Computed values

Crystal  Symmetry  Method  Remark  Result
HfPd$_{2}$Zn  Fm-3m  DFT-r2SCAN  -  cell volume (Z = 4) 256.2 Å³
InAlO$_{3}$  Cm  DFT-PBEsol  -  cell volume 222.1 Å³; number of formula units Z 4; volume per atom 11.11 Å³
alpha-quartz SiO$_{2}$  P3$_{2}$21  DFT-PBE  -  cell volume (Z = 3) 120.9 Å³
Zn$_{2}$InGaO$_{5}$  P6$_{3}$/mmc  PET-OMat-S (machine-learned potential)  -  cell volume 220.8 Å³; number of formula units Z 2
TaVCr4Ga2  I4/mmm  DFT-r2SCAN  doubtful  cell volume 225.1 Å³; number of formula units Z 2
U2Hf3Ga3  P63/mcm  DFT-r2SCAN  -  cell volume 330.7 Å³; number of atoms in the cell 16; volume per atom 20.67 Å³
Ti$_{8}$Co$_{2}$PdSb$_{4}$  I-42m  DFT-r2SCAN  -  cell volume 528.3 Å³; number of atoms in the cell 30
Sb$_{4}$Se$_{3}$  Pnma  HSE06+D3(BJ)  -  cell volume 812.0 Å³; number of atoms in the cell 28
NaScS$_{2}$  R-3m  DFT-r2SCAN  -  cell volume (hexagonal axes) 241.1 Å³; number of formula units Z 3; volume per atom 20.09 Å³
Y3Si  Pnma  SevenNet-l3i5 (machine-learned potential)  -  cell volume 440.5 Å³; number of atoms in the cell 16
AuCuSn$_{2}$  P-3m1  PET-OMat-S (machine-learned potential)  -  cell volume 86.48 Å³; number of atoms in the cell 4
YGaAl$_{2}$N$_{4}$  C2/m  DFT-PBEsol  -  cell volume 162.5 Å³; number of formula units Z 2; volume per atom 10.16 Å³
HfZrTiSnS8  P2/m  r2SCAN+rVV10  -  cell volume (12 atoms) 263.5 Å³; volume per atom 21.96 Å³
Li$_{2}$NiSi  P6$_{3}$/mmc  DFT-PBEsol  -  cell volume 107.4 Å³; number of atoms in the cell 8; volume per atom 13.42 Å³
CaHfF6  P3  DFT-r2SCAN  -  cell volume (Z = 2) 315.2 Å³
shandite Co$_{3}$Sn$_{2}$S$_{2}$  -  DFT-r2SCAN  -  cell volume (hexagonal axes, 21 atoms) 324.0 Å³
Na3Cu2US6  C2/m  DFT-r2SCAN  -  cell volume (Z = 2) 483.6 Å³
Rb$_{2}$KAlF$_{6}$  P-3m1  DFT-PBEsol  -  cell volume 205.1 Å³; number of atoms in the cell 10; volume per atom 20.51 Å³
Y$_{2}$ZrC$_{3}$  P-3m1  DFT-PBEsol  -  cell volume (6 atoms) 88.15 Å³
TiCoNiGa  F-43m  MACE-MPA-0 (machine-learned potential)  -  cell volume (Z = 4) 200.7 Å³; volume per atom 12.54 Å³
half-Heusler TiNiSn  F-43m  revPBE+D3  -  cell volume (12 atoms) 200.3 Å³
Zr$_{4}$TiVN$_{6}$  Amm2  DFT-PBEsol  -  cell volume (24 atoms) 260.2 Å³
Ni2Cu3  C2/m  DFT-PBEsol  -  cell volume 108.9 Å³; number of formula units Z 2
LiLu4RhSi4  P21/m  DFT-PBE  -  cell volume (20 atoms) 379.4 Å³